Computed values

According to r2SCAN + spin-orbit coupling, triclinic C₂₈H₃₈Br₂Cu₂N₂P₂PtS₂ (space group P-1, no. 2) has a valence-band spin splitting Δv of 0.00 meV, a valence-band linear Rashba/Dresselhaus spin-splitting coefficient of 0.00 eV Å, a conduction band spin-splitting energy of 0.00 meV and a CB spin-splitting coefficient α of 0.00 eV Å.

At the HSE06 + spin-orbit coupling level, monoclinic Sr₂SnBiP (space group P2₁/m, no. 11) shows an undoped Seebeck coefficient at room temperature of -397 uV/K, an undoped Seebeck coefficient at 600 K of -273 uV/K and an undoped Seebeck coefficient at 900 K of -216 uV/K.

At the DFT (r2SCAN) level, V4AuC2As (space group P-6m2) shows an electric field gradient asymmetry η at the carbon nucleus of 0.00, a main component Vzz of the EFG tensor at As of -10.6 ×10²¹ V/m², an electric field gradient asymmetry η at the arsenic nucleus of 0.00, an As quadrupolar coupling constant CQ (absolute value) of 80.0 MHz and a highest As NQR frequency of 40.0 MHz.

At the r2SCAN+rVV10 level, tetragonal Cs₂SbCl₆ (space group I4₁/amd, no. 141) shows a bulk modulus of 14 GPa.